Computed values

Q: What does PBEsol give for Ge_Ga in GaTi4C2S [P-6m2] (1 out of 4)?
A: The substitution energy E_sub is -0.47 eV.